Simulation summary

formula; space group; system; method; remark; result
O27Sr12Ti8; P-1; -; r2SCAN+U; -; "energy above the convex hull 7 meV atom⁻¹; ρ 4.94 g/cm3"
Al2MoO6; P42/mnm; -; r2SCAN with spin–orbit coupling; The undoped crystal's own electrons and holes change the coefficient by 10 μV/K or more up to 10¹⁸ per cm³ at 900 K, and the second set's often at heavier doping and lower temperature too. Those values hang on the gap, and on giving electrons and holes the same relaxation time. r2SCAN usually makes a gap too narrow. HSE06 gives these bands a gap of 2.21 eV; "undoped electrical conductivity over relaxation time along the a axis at 600 K 3.1e-05 ×10¹⁸ per Ω m s; undoped electrical conductivity over relaxation time along the a axis at 900 K 0.0029 ×10¹⁸ per Ω m s; σ_cc/τ at zero doping and T = 600 K 5.5e-05 ×10¹⁸ per Ω m s; σ_cc/τ at zero doping and T = 900 K 0.0050 ×10¹⁸ per Ω m s"
P6/mmm TiB2(10-11) on R-3m CdCN2(01-12); -; -; r2SCAN+rVV10; -; "d_min (film–substrate) 1.52 angstrom; potential step due to the interface dipole 0.80 eV"
LaB4C4; P-6m2; -; PET-OMAD-S (machine-learned potential); -; average volume per atom 12.8 Å^3/atom
NbPd2; Immm; -; r2SCAN; -; "(1/ρ)(dρ/dT) at 300 K 0.36 % per K; volume resistivity at 77 K 1.9 μΩ-cm; resistivity of a 8 nm nanowire along the most favorable of the three axes at 300 K 16 μΩ-cm; current-weighted carrier mean free path ℓ (300 K) 8.0 nm; Drude scattering time τ at 300 K 11 fs; electronic contribution to the thermal conductivity at 300 K (Wiedemann–Franz law) 59 W/mK"
CsSmZnTe3; Cmcm; (010) surface, ending in Cs over 2 Te, from the bulk band edges; HSE06; 4f levels left out; surface ionization potential 3.33 eV
IrO4Ti; P2/c; -; r2SCAN; -; heat of formation -2.02 eV per atom
TaCoNiGa; F-43m; -; r2SCAN; -; "Ta 5d orbital occupancy per atom 4.1; normalized first moment of the occupied Ta 5d projected density of states about E_F -3.45 eV; Co 3d orbital occupancy per atom 7.8; normalized first moment of the occupied Co 3d projected density of states about E_F -2.75 eV; Ni 3d orbital occupancy per atom 8.8; normalized first moment of the occupied Ni 3d projected density of states about E_F -2.69 eV"
InAs(110) on top of AlInAs2(100) [zincblende (110)]; -; -; HSE06; not checked against measurements; "hole barrier from InAs into AlInAs2 0.18 eV; electron barrier from AlInAs2 into InAs -0.94 eV"
CaF6MgV; P-31c; -; r2SCAN+U; -; "bulk modulus divided by modulus of rigidity 2.36; longitudinal sound velocity 6.22 km s⁻¹; speed of sound (transverse waves) 3.24 km s⁻¹; mean acoustic wave velocity 3.62 km s⁻¹; Θ_D 459 K; minimum lattice thermal conductivity κ_min 1.3 W/mK"
AlKTe2; I4/mcm; hole carriers; r2SCAN with spin–orbit coupling; -; "900 K Seebeck coefficient when doped to 1e+18 carriers per cubic centimeter 713 uV/K; 900 K Seebeck coefficient when doped to 1e+19 carriers per cubic centimeter 515 uV/K; 900 K Seebeck coefficient when doped to 1e+20 carriers per cubic centimeter 318 uV/K; 900 K Seebeck coefficient when doped to 1e+21 carriers per cubic centimeter 128 uV/K"
Al5GaN4P2; P3m1; under an applied pressure of 3 GPa; PBEsol; -; lowest zone-center optical phonon frequency (negative if imaginary) 55.63 1/cm